Simulation summary

r2SCAN+rVV10, harmonic, at constant volume predicts that Cu₂OsTeTi₈ (C2/m, monoclinic) (element: Cu) has an isochoric heat capacity at 298 K from r2SCAN harmonic lattice dynamics of 276 J/(mol K).
r2SCAN predicts that BiMg₆Sn₃ (Cmc2₁, orthorhombic) has a ΔE_hull of 120 meV per atom, a cohesive energy of 2.37 eV atom⁻¹, a density of states at the Fermi level of 0.34 per eV per atom, a Sommerfeld parameter γ from the bare DOS at E_F of 8.0 mJ/(mol K²), a density ρ of 4.41 g/cc and a ΔE_f with SOC of -0.138 eV atom⁻¹.
r2SCAN predicts that CuYZr (Cmcm, orthorhombic) has a ΔE_hull of 96 meV per atom, a cohesive energy of 4.63 eV atom⁻¹, a density of states at the Fermi level of 1.12 per eV per atom, a Sommerfeld parameter γ from the bare DOS at E_F of 7.92 mJ/(mol K²) and a density ρ of 6.15 g/cc.
r2SCAN gives Ag₂Au₄Pt (C2/m, monoclinic) a ΔE_hull of 78 meV per atom, a cohesive energy of 3.57 eV atom⁻¹, a density of states at the Fermi level of 0.30 per eV per atom, a Sommerfeld parameter γ from the bare DOS at E_F of 4.90 mJ/(mol K²), a density ρ of 16.11 g/cc and a ΔE_f with SOC of 0.021 eV atom⁻¹.
PBEsol predicts that Cl₄K₂Ni (P4/mmm, tetragonal) has a minimum optical phonon frequency ω_min at the Γ point (imaginary modes negative) of 83.81 cm^-1, a direction-averaged CLTE at 300 K of 43.96 ppm/K, a CTE perpendicular to c at 300 K of 35.85 ppm/K, a c-axis coefficient of thermal expansion (CTE) at 300 K of 60.17 ppm/K, a Grüneisen parameter at 300 K of 1.375 and a heat capacity at 300 K under constant pressure of 173.04 J/(mol K).
PBEsol+DMFT predicts that a (001) surface slab of Al₈Ir₂Rh (slab thickness of about 11 Å, indexed in the ordered cell, Al atoms nearest the surface replaced with Ti) has a Sommerfeld parameter γ of 38.32 mJ/(mol K²).
r2SCAN predicts that Ir₂PtTi (P4/mmm, tetragonal) has a ΔE_hull of 1 meV per atom, a cohesive energy of 6.99 eV atom⁻¹, a density of states at the Fermi level of 0.35 per eV per atom, a Sommerfeld parameter γ from the bare DOS at E_F of 3.36 mJ/(mol K²), a density ρ of 18.02 g/cc and a ΔE_f with SOC of -0.829 eV atom⁻¹.
r2SCAN+rVV10 gives Cr2S2IBr (Pmm2) a phonon entropy at 50 K of 23.4 J/(mol K), a phonon entropy at 100 K of 63.0 J/(mol K), a phonon entropy at 200 K of 134.4 J/(mol K), a phonon entropy at 298 K of 186.0 J/(mol K), a phonon entropy at 600 K of 285.6 J/(mol K) and a phonon entropy at 1000 K of 360.6 J/(mol K).
r2SCAN gives AsPdY (P6₃mc, hexagonal) a ΔE_hull of 17 meV per atom, a cohesive energy of 4.99 eV atom⁻¹, a density of states at the Fermi level of 0.12 per eV per atom, a Sommerfeld parameter γ from the bare DOS at E_F of 0.84 mJ/(mol K²) and a density ρ of 7.51 g/cc.
PBEsol+DMFT gives AsCuOPd (P4/nmm, tetragonal) a Sommerfeld parameter γ of 10.752 mJ/(mol K²).
r2SCAN gives Al₂GePt₅ (Pbam, orthorhombic) a ΔE_hull of 95 meV per atom, a cohesive energy of 5.63 eV atom⁻¹, a density of states at the Fermi level of 0.40 per eV per atom, a Sommerfeld parameter γ from the bare DOS at E_F of 7.52 mJ/(mol K²), a density ρ of 15.4 g/cc and a ΔE_f with SOC of -0.662 eV atom⁻¹.
PBEsol+DMFT gives Co₂MoRh (P3m1, trigonal) a Sommerfeld parameter γ of 40.80 mJ/(mol K²).